DFT results

When Cd2ZnS3 in Imm2 is calculated with evGW0 from r²SCAN, the least direct gap by evGW0 is 2.75 eV.
We ran evGW0 from r²SCAN on Ag2Hg2SiSe3S2 in C2 and found that its least direct gap by evGW0 is 1.39 eV.